DFT results

C:H glass (53 at.% C and 47 at.% H, ρ = 1.947 g/cm³) was studied in r2SCAN+rVV10 (remark: a learned potential made the glass; the glass is under strong stress), where its P equals 13.8 GPa.